Simulation summary

| compound | space group | theory | cell volume V (Z = 1) [Å³] |
|---|---|---|---|
| Co₈Mo₂NbTi | #156 | SevenNet-l3i5 (machine-learned potential) | 147.8 |